{"formula": "intermetallic ZrFeGa", "sg": "Imma", "xc": "DFT-r2SCAN", "permittivity at 633 nm (ε1)": 0.17, "permittivity at 633 nm (ε2)": 21}
{"formula": "intermetallic ScZrPdIn", "sg": "P4mm", "xc": "DFT-r2SCAN", "permittivity at 633 nm (ε1)": 0.56, "permittivity at 633 nm (ε2)": 19}
{"formula": "W2Mn3Si (tungsten manganese silicide)", "sg": "P6_3/mmc", "xc": "DFT-r2SCAN", "permittivity at 633 nm (ε1)": 3.1, "permittivity at 633 nm (ε2)": 30}
{"formula": "LaRu2B6 (lanthanum ruthenium boride)", "sg": "Immm", "xc": "DFT-r2SCAN", "permittivity at 633 nm (ε1)": 0.92, "permittivity at 633 nm (ε2)": 22}
{"formula": "intermetallic LaAg2In3", "sg": "C2/m", "xc": "DFT-r2SCAN", "permittivity at 633 nm (ε1)": -9.5, "permittivity at 633 nm (ε2)": 24}
{"formula": "intermetallic Mn2NbGa", "sg": "P4/mmm", "xc": "DFT-r2SCAN", "permittivity at 633 nm (ε1)": 7.0, "permittivity at 633 nm (ε2)": 27}
{"formula": "intermetallic Nb5Al4", "sg": "P6_3/mcm", "xc": "DFT-r2SCAN", "permittivity at 633 nm (ε1)": -0.90, "permittivity at 633 nm (ε2)": 21}
{"formula": "Sc2HfRh5Si2", "sg": "P4/mbm", "xc": "DFT-r2SCAN", "permittivity at 633 nm (ε1)": 4.7, "permittivity at 633 nm (ε2)": 13}
{"formula": "Ba2MgPt4Ge3 (barium magnesium platinum germanide)", "sg": "P-4m2", "xc": "DFT-r2SCAN", "permittivity at 633 nm (ε1)": -3.3, "permittivity at 633 nm (ε2)": 9.3}
{"formula": "intermetallic NaIrIn5", "sg": "P4/mmm", "xc": "DFT-r2SCAN", "permittivity at 633 nm (ε1)": -10, "permittivity at 633 nm (ε2)": 25}
{"formula": "CaCo2SiP", "sg": "I4mm", "xc": "DFT-r2SCAN", "permittivity at 633 nm (ε2)": 12}
{"formula": "MgSc5Se8 (magnesium scandium selenide)", "sg": "F-43m", "xc": "r2SCAN+rVV10", "permittivity at 633 nm (ε1)": 7.1, "permittivity at 633 nm (ε2)": 0.06}